Q: What does r2SCAN+D3(BJ)-ATM give for SrPtAs2O8 (space group C2/m)?
A: The directionally averaged hole effective mass (harmonic mean) is 2.541 m₀.